Calculated properties

At the GGA-PBE level, BiAgAuPd (No. 166) shows a unit cell volume (hexagonal axes, Z = 6) of 475.4 Å³. According to GGA-PBE, Dy2CoGe2 (C2/m) has a cell volume (20 atoms) of 396.0 Å³. At the GGA-PBEsol level, GaKPo2 (No. 140) shows a cell volume V of 530.9 Å³ and a number of atoms in the cell of 16. At the MACE-MPA-0 (machine-learned potential) level, neptunium trihydride (NpH3) (No. 164) (remark: doubtful) shows a volume of the conventional unit cell of 79.16 Å³ and a number of atoms in the cell of 8. At the DFT-LDA level, Mo2W3Nb2 (No. 12) shows a unit cell volume (Z = 2) of 219.9 Å³ and a volume per atom of 15.71 Å³. According to SCAN, PbCl2-type thorium disulfide has a cell volume (12 atoms) of 269.6 Å³ and a volume per atom of 22.47 Å³. According to GFN1-xTB (tight binding), In4PAs3 (No. 160) has a unit cell volume (hexagonal axes) of 664.2 Å³, a number of formula units Z of 3 and a volume per atom of 27.68 Å³. At the r2SCAN meta-GGA level, OsRuRe14 (No. 187) shows a unit-cell volume (Z = 1) of 233.1 Å³. At the r2SCAN meta-GGA level, TlAgSc2Te4 (Cmcm) shows a cell volume V (Z = 4) of 945.9 Å³. According to GGA-PBEsol, Na2TiTeO6 (Fm-3m) has a volume of the conventional unit cell of 455.9 Å³ and a number of atoms in the cell of 40. According to GGA-PBEsol, In4NAs3 (Amm2) has a unit cell volume (Z = 2) of 392.4 Å³. At the GGA-PBEsol level, BaAu2 (P6/mmm) shows a unit cell volume of 81.36 Å³ and a number of formula units Z of 1. According to r²SCAN+U+rVV10, RbTl2VBr6 (R-3) has a cell volume V (hexagonal axes) of 1024 Å³ and a number of formula units Z of 3. According to GGA-PBEsol, FeN2 (Pnnm) has a unit cell volume of 44.11 Å³ and a number of atoms in the cell of 6. According to r2SCAN meta-GGA, TiLi2Se3 (No. 44) has a unit-cell volume of 294.7 Å³, a number of atoms in the cell of 12 and a volume per atom of 24.56 Å³. According to SevenNet-l3i5 (machine-learned potential), PbSr4Se5 (No. 87) has a unit cell volume of 622.0 Å³, a number of formula units Z of 2 and a volume per atom of 31.10 Å³. At the GGA-PBEsol level, Au3Nb (No. 129) shows a volume of the unit cell (Z = 2) of 138.2 Å³ and a volume per atom of 17.27 Å³. According to DFT-LDA, 1T-TiSe2 (P-3m1) has a volume of the unit cell of 59.24 Å³, a number of formula units Z of 1 and a volume per atom of 19.75 Å³. At the r²SCANh level, Ta6Ca4O19 (No. 197) shows a volume of the unit cell of 790.5 Å³, a number of formula units Z of 2 and a volume per atom of 13.63 Å³. At the r2SCAN meta-GGA level, Sr2Li2SiGe (P4mm) shows a volume of the unit cell of 147.0 Å³, a number of formula units Z of 1 and a volume per atom of 24.50 Å³. At the HSE06 hybrid DFT level, Ag2Be5S6 (P-4m2) shows a cell volume V (13 atoms) of 195.7 Å³. According to GFN1-xTB (tight binding), GeBi2Te4 (No. 166) has a unit cell volume (hexagonal axes, 21 atoms) of 590.8 Å³ and a volume per atom of 28.13 Å³. At the r2SCAN meta-GGA level, Sn2Cu2Pr (No. 129) shows a unit-cell volume (10 atoms) of 212.9 Å³. At the r2SCAN meta-GGA level, SnCaS2 (No. 123) shows a unit cell volume of 95.66 Å³ and a number of atoms in the cell of 4. At the r2SCAN meta-GGA level, Cu2ZnCl4 (Fd-3m) shows a volume of the unit cell of 1082 Å³, a number of formula units Z of 8 and a volume per atom of 19.32 Å³. At the r2SCAN meta-GGA level, CuAu-type PtNi shows a unit cell volume (Z = 1) of 26.24 Å³. At the DFT-LDA level, MoNbSe2Te2 (No. 156) shows a volume of the unit cell (6 atoms) of 137.4 Å³. At the r²SCAN+rVV10+SOC level, SnHf2Se6 (No. 164) shows a unit-cell volume of 230.5 Å³, a number of formula units Z of 1 and a volume per atom of 25.61 Å³. At the r²SCAN+rVV10 level, Nd3CBr5 (P-1) shows a cell volume of 542.0 Å³, a number of atoms in the cell of 18 and a volume per atom of 30.11 Å³. At the GGA-PBEsol level, Al3Cu (No. 221) shows a unit-cell volume (Z = 1) of 58.87 Å³ and a volume per atom of 14.72 Å³. At the r2SCAN meta-GGA level, Zr4GdLa3O14 (No. 166) shows a cell volume V (hexagonal axes) of 933.2 Å³ and a number of atoms in the cell of 66. According to r2SCAN meta-GGA, CsRu3O6 (P21/m) has a unit cell volume of 332.2 Å³ and a number of formula units Z of 2.